When zirconium on the chromium site in AlB2-type CrB2 (substitution level 1/8) is calculated with r2SCAN meta-GGA, the DOS within ~0.4 eV of E_F is 0.327 states/eV per atom, the spin polarization near the Fermi level is 57.49 %, the total magnetization of the cell is 14.22 Bohr magnetons and the maximum atom-resolved spin moment is 2.172 Bohr magnetons.
When Ru2Ca2BP2 (space group C2/m) is calculated with r2SCAN meta-GGA, the shear modulus is 45.8 GPa, the Young's modulus E is 118 GPa, the Poisson's ratio σ is 0.29, the theoretical density is 4.74 g/cm³, the incompressibility K is 90.2 GPa and the universal anisotropy index (5G_V/G_R + K_V/K_R − 6) is 0.71.
When C19H12F6O (space group Pc) is calculated with r²SCAN+rVV10, the energy above the hull (EAH) is 256 meV/atom, the E_coh per atom is 5.21 eV atom⁻¹ and the theoretical density is 1.65 g/cm³.
When LaScPt2Zn (space group I-4m2) is calculated with PET-OMAD-S (machine-learned potential) (remark: without LO-TO splitting), the maximum zone-center phonon frequency (no LO-TO splitting) is 235 cm⁻¹.
When a neutral zinc-on-germanium antisite (site 1 of 3) in SnZn3Sr2Ge4 (space group P-4m2) (30-atom host supercell) is calculated with GAM, the DOS within ~0.4 eV of E_F is 0.309 states/eV per atom.
When IrYC2 (space group Amm2) is calculated with r2SCAN meta-GGA, the average partial charge on yttrium by Bader partitioning is 1.92 e, the average partial charge on iridium by Bader partitioning is -0.34 e and the average partial charge on carbon by Bader partitioning is -0.79 e.
When BaAu2Br8 (space group I422) is calculated with r²SCAN+rVV10, the ab-plane effective electron mass is 0.90 m0 and the electron mass parallel to the c-axis is 0.40 m0.
When GaBiSe3 (space group P2_1/m) is calculated with r²SCAN+rVV10, the shear modulus is 8 GPa and the Young's modulus E is 22 GPa.
When Mg4Al3 (space group P6/mmm) is calculated with r2SCAN meta-GGA, the density of electronic states at ε_F is 0.43 per eV per atom.
We ran r²SCAN with HSE06 band edges on germanium on the arsenic site in MgAs2 (space group I4_122) (in the growth environment that most promotes this defect) and found that its ΔH_f (E_F = E_VBM + E_g/2) is 1.35 eV.
When IrRh6Ti (space group Fm-3m) is calculated with r2SCAN meta-GGA, the imaginary dielectric function ε_2 (interband only) at 0.5 eV is 132, the imaginary dielectric function ε_2 (interband only) at 0.75 eV is 87, the imaginary dielectric function ε_2 (interband only) at 1 eV is 66, the imaginary dielectric function ε_2 (interband only) at 1.25 eV is 62, the imaginary dielectric function ε_2 (interband only) at 1.5 eV is 53 and the imaginary dielectric function ε_2 (interband only) at 2 eV is 33.
We ran r2SCAN meta-GGA on TcAgO3 (space group R-3c) and found that its cell volume per atom is 11.3 A^3/atom.